Calculated properties

With HSE06+D3, we obtain for alpha-SeO2 a total spin moment of 0.00 μB per formula unit.
With r2SCAN meta-GGA, we obtain for the rubidium praseodymium oxide RbPrO2 (space group R-3m) (remark: 4f moments left out) a net moment of 0.00 μB/formula unit.
Calculations on C10H12Br2CuN4O2 (space group P-1) with Hartree-Fock (remark: other calculations of this phase find no net moment) yield a net moment per formula unit of 1.00 μB.
Calculations on Sr4Sb2O9 (space group P321) with r2SCAN meta-GGA yield a total magnetic moment per formula unit of 0.00 μ_B.
Calculations on Ni4Cu5Ru3 intermetallic (space group P3m1) with HSE03 (remark: another spin order may be lower) yield a magnetic moment of 7.82 μB per formula unit.
With r²SCAN+rVV10, we obtain for Sn2TeSe (space group R3m) a total spin moment per formula unit of 0.00 μB.
With r²SCAN+rVV10, we obtain for the rubidium tin bromide RbSnBr3 (space group Pna21) a net moment per formula unit of 0.00 μB.
Calculations on the titanium iridium oxide Ti3IrO (space group Cmcm) with r2SCAN meta-GGA yield a net magnetic moment of 0.00 μB/formula unit.
With r²SCAN+rVV10, we obtain for GdMgNi3Pt (space group R3m) a magnetic moment per formula unit of 6.40 μB.
Calculations on the rubidium calcium plutonium oxide Rb4CaPu3O12 (space group Im-3m) with r²SCAN+U yield a total magnetic moment per formula unit of 6.0 μ_B.
With BLYP, we obtain for Co2Ni3Cu2 intermetallic (space group Cm) (remark: another spin order may be lower) a total magnetic moment of 4.65 μB/formula unit.
Calculations on FeNi8Pt2 (space group C2/m) with r2SCAN meta-GGA yield a magnetic moment per formula unit of 9.65 μB.
Calculations on the rubidium copper tantalum telluride Rb2CuTaTe4 (space group Fddd) with r2SCAN meta-GGA yield a magnetic moment of 0.00 μB/formula unit.
With r2SCAN meta-GGA, we obtain for the indium hafnium bromide In2HfBr6 (space group Fm-3m) a magnetic moment per formula unit of 0.00 μB.
Calculations on Ti6HgBi intermetallic (space group Pm-3) with r2SCAN meta-GGA yield a net magnetic moment of 0.00 μB per formula unit.
With r²SCAN+rVV10, we obtain for teepleite (Na2[B(OH)4]Cl) a magnetic moment per formula unit of 0.00 μB.
With r²SCAN+U, we obtain for the manganese chromium osmium oxide Mn2CrOsO6 (space group R3) a total spin moment of 10.0 μB per formula unit.
Calculations on naldrettite (Pd2Sb) with r2SCAN meta-GGA yield a total spin moment per formula unit of 0.00 μB.
With HSE06 hybrid DFT, we obtain for NbMo2CrN2 (space group P4mm) (remark: doubtful; another spin order may be lower) a magnetic moment of 1.99 μB/formula unit.
Calculations on CoPt6Cu5 (space group Immm) with GGA-PBEsol (remark: another spin order may be lower) yield a magnetic moment per formula unit of 3.20 μB.
With DD-r²SCANH, we obtain for the rubidium manganese oxide Rb3MnO4 (space group I-42m) (remark: other calculations of this phase find no net moment) a total spin moment of 2.0 μB per formula unit.
With r²SCAN0, we obtain for LuZnGaO4 (space group R3m) a total spin moment of 0.00 μB per formula unit.
With r²SCAN+rVV10, we obtain for EuHgSnS4 (space group Ama2) a total magnetic moment of 0.00 μB per formula unit.
Calculations on the rubidium protactinium tungsten oxide Rb2PaW3O12 (space group R-3m) with r2SCAN meta-GGA yield a magnetic moment per formula unit of 0.00 μB.
Calculations on La2FeCoO6 (space group C2/m) with GGA-PBEsol yield a total magnetic moment of 4.00 μB per formula unit.
Calculations on the chromium cobalt vanadium oxide Cr2CoV6O18 (space group P-1) with PBE+U (remark: another spin order may be lower) yield a total spin moment of 8.99 μB per formula unit.
With r2SCAN meta-GGA, we obtain for PdNi (space group P-3m1) (remark: another spin order may be lower) a net magnetic moment of 1.09 μB/formula unit.
Calculations on the potassium thallium neptunium telluride KTl3Np2Te6 (space group C2/m) with r²SCAN+rVV10 yield a net moment per formula unit of 0.00 μB.
With r²SCAN+U, we obtain for the lithium manganese rhodium oxide Li2Mn3RhO8 (space group C2/m) a total spin moment of 10.00 μB/formula unit.
Calculations on La6N5F (space group C2/c) with r2SCAN meta-GGA yield a total magnetic moment per formula unit of 0.00 μB.
With r2SCAN meta-GGA, we obtain for CuCdZnAlTe4 (space group Pc) a magnetic moment of 0.00 μB per formula unit.
Calculations on TmNi2B2C (space group I4/mmm) with r2SCAN meta-GGA (remark: 4f moments left out) yield a magnetic moment of 0.00 μB/formula unit.